Simulation summary

TiIrPt (space group P6$_3$/mmc) | MACE-MPA-0 (machine-learned potential) | unit-cell volume 90.37 Å³ | number of atoms in the cell 6
Cu$_4$Bi (space group I4/m) | HSE12 | unit-cell volume 153.1 Å³ | number of formula units Z 2
LaMg$_{16}$Al$_{12}$ (space group I$\bar{4}$3m) | DFT-r2SCAN | unit-cell volume (Z = 2) 1168 Å³ | volume per atom 20.13 Å³
Li3Co3Ti6O16 (space group P21) | DFT-r2SCAN | unit-cell volume 584.6 Å³ | number of formula units Z 2
BaTa$_8$C$_8$ (space group P$\bar{4}$2m) | DFT-r2SCAN | unit-cell volume (Z = 1) 249.6 Å³
TaNbWC$_3$ (space group P$\bar{6}$2c) | DFT-PBE | unit-cell volume (Z = 2) 141.8 Å³
Mg4In2Ga5 (space group P2/m) | DFT-r2SCAN | unit-cell volume 219.0 Å³ | number of atoms in the cell 11 | volume per atom 19.91 Å³
NbNiGe2 (space group P4/nmm) | DFT-r2SCAN | unit-cell volume (8 atoms) 118.6 Å³
Co$_6$Ga$_2$Se$_7$S$_2$ (space group Cm) | DFT-r2SCAN | unit-cell volume (Z = 2) 726.2 Å³ | volume per atom 21.36 Å³
AlWCAs (space group P3m1) | LAK | unit-cell volume 65.57 Å³ | number of atoms in the cell 4
Ta2Nb5VN8 (space group P3m1) | PET-MAD-S 1.6 (machine-learned potential) | unit-cell volume 203.5 Å³ | number of atoms in the cell 16
SrZn$_2$YTe$_4$ (space group P2/m) | MACE-MPA-0 (machine-learned potential) | unit-cell volume (8 atoms) 242.7 Å³
CoNiAl$_2$ (space group P4/mmm) | EAM (force field) | unit-cell volume 52.75 Å³ | number of formula units Z 1 | volume per atom 13.19 Å³
BaSrAuBi (space group F-43m) | r2SCAN+rVV10 | unit-cell volume (Z = 4) 532.5 Å³ | volume per atom 33.28 Å³
FrLiMnSe$_2$ (space group I$\bar{4}$m2) | r2SCAN+rVV10 | unit-cell volume 270.2 Å³ | number of atoms in the cell 10
antifluorite Rb2Se (space group Fm-3m) | SCAN | unit-cell volume 517.5 Å³ | number of formula units Z 4
Si$_3$P$_4$ (space group I$\bar{4}$3d) | DFT-PBE | unit-cell volume 527.8 Å³ | number of formula units Z 4
InGeS$_3$ (space group R$\bar{3}$) | DFT-HSE06 | unit-cell volume (hexagonal axes, 30 atoms) 749.4 Å³
Au3PS4 (space group I-42m) | DFT-r2SCAN | unit-cell volume 336.7 Å³ | number of formula units Z 2
Sc$_{23}$RhTe$_{12}$S$_{24}$ (space group Pmm2) | HSEsol | unit-cell volume 1448 Å³ | number of formula units Z 1 | volume per atom 24.13 Å³
Si5C3 (space group R3m) | Tersoff (force field) | unit-cell volume (hexagonal axes, 24 atoms) 290.0 Å³
In$_2$Al$_2$P$_3$As (space group R3m) | HISS | unit-cell volume (hexagonal axes) 558.8 Å³ | number of atoms in the cell 24
BaPt(BO3)2 (space group R-3) | r2SCAN+rVV10 | unit-cell volume (hexagonal axes, 30 atoms) 371.4 Å³
elemental silver | DFT-r2SCAN | unit-cell volume (4 atoms) 69.43 Å³